Compound & Functional & Interface dipole [eV] \\
\hline
film of ZnSb(100) on MgAl2O4(100) & r2SCAN+rVV10 & -0.21 \\